DFT results

| Crystal | Space group | System | experimental value | Method | Remark | Result |
|---|---|---|---|---|---|---|
| Ti3V2Ga3 | P63/mcm | - | - | DFT (r2SCAN) | - | mean atoms-in-molecules (AIM) charge on Ti 1.08 e; mean atoms-in-molecules (AIM) charge on V 0.64 e; mean atoms-in-molecules (AIM) charge on Ga -1.51 e |
| SnRu6Zr5 | Immm, #71 | - | - | DFT (r2SCAN) | - | ħω_p (intraband, unscreened) 2.06 eV; minimum unscreened plasma energy over polarizations 1.94 eV; position of the lowest plasmon resonance 14.03 eV; opaque-surface solar absorptance α_sol 47 %; fraction of daylight transmitted by a 10-nm-thick film 20 %; energy width ΔE of the hyperbolic window 0.00 eV |
| VNb2Ta | P4/mmm, #123 | - | - | DFT (r2SCAN) | - | ρ_calc 10.1 g/cc |
| Cs3Mo2O6F3 | P63/mmc | - | - | r2SCAN with spin–orbit coupling | - | spin splitting ΔEVB 0.00 meV; k-linear spin-splitting coefficient of the valence band 0.00 eV Å; conduction-band spin splitting 0.00 meV; conduction-band spin-splitting coefficient α 0.00 eV Å |
| BiAs7O12 | P1, #1 | - | - | rev-vdW-DF2 | - | conduction-band effective mass 1.10 mₑ |
| Pd4As3Se5 | R3, #146 | - | - | DFT (r2SCAN) | - | bulk modulus B0 100 GPa |
| Ru3W | P-6m2, #187 | - | - | PBEsol with spin–orbit coupling | - | ρa(300 K) 16 micro-ohm cm; ρc(300 K) 21 micro-ohm cm |
| AuCuPd2 | P4/mmm, #123 | - | - | DFT (r2SCAN) | - | modulus of rigidity (G) 47.1 GPa; Young's modulus of elasticity 129 GPa; negative ratio of transverse to axial strain 0.37; ρ_calc 13.3 g/cc; bulk modulus (K) 170 GPa; universal anisotropy index A^U 1.2 |
| CuSeO3 (cupric selenite) | P-1, #2 | at 4 GPa | CuSeO3 (phase not stated) at ambient pressure: band gap = 3.9 eV | GW (G₀W₀@HSE06) | not the ground state | calculated energy gap 4.61 eV |
| B2Al2P3As | P3m1, #156 | - | - | DFT (r2SCAN) | - | volume per atom 16.6 Å³/atom |
| La4Sr3O9 (201) surface | Cc, #9 | outermost layer La, subsurface 2 O and LaO, from the bulk band edges | - | hybrid DFT (HSE06) | - | surface electron affinity (EA) -0.81 eV |
| In7Te | Fm-3m, #225 | - | - | derived from ABINIT (r2SCAN) and from the RPA on formation and cohesion (on r2SCAN's orbitals) | - | ΔEf(RPA) − ΔEf(DFT) -0.01 eV/atom |